Computed values

| formula | space group | experimental value | method | remark | result |
|---|---|---|---|---|---|
| CeTiGe | P4/nmm | - | r2SCAN | - | free-carrier plasma energy without interband screening 2.47 eV; lowest plasmon energy 14.64 eV; solar-weighted absorptance of an optically thick sample 52 %; visible transmittance T_vis at a film thickness of 10 nm 26 %; hyperbolic window width 0.00 eV; average imaginary part of the interband relative permittivity (800–2500 nm) 21 |
| bismuthinite (bismuth trisulfide) | - | formation enthalpy = -143.1 kJ/mol (bismuthinite) | MACE-MPA-0 (a learned potential that was trained on PBE), at its own relaxed structure and not DFT's | - | E_form -0.35 eV atom⁻¹ |
| orthorhombic Ni₃Co | Pmmm | - | r2SCAN | metallic, and in good metals electrons carry most of the heat | B/G 2.14; longitudinal wave velocity 6.24 km s⁻¹; transverse acoustic velocity 3.35 km s⁻¹; Debye-averaged speed of sound 3.74 km s⁻¹; characteristic Debye temperature Θ 507 K; minimal lattice thermal conductivity (k_min) 1.5 W/(m K) |
| orthorhombic magnesium tellurite molybdate | P2₁2₁2 | - | HSE06 | - | high-frequency dielectric constant ε∞ 4.03; refr. index 2.01; birefringence Δn 0.285; sub-bandgap reflectance 0.112; electronic dipole polarizability 13.9 Å³ per formula unit |